DFT results

Within PBEsol on HSE06 bands, n-type carriers in zinc-blende aluminum arsenide (remark: The power factor isn't converged with the carriers' mesh of wavevectors) is found to have a density of states mass of all valleys at 300 K of 0.74 m_e, an effective density of states at 300 K of 1.6 ×10¹⁹ per cm³, a modelled Seebeck coefficient at 1e18 per cm3 at 300 K of -400 μV/K, a modelled highest power factor at 300 K of 34 μW/(cm K²), an electronic permittivity of 8.40 and a static permittivity of 10.4.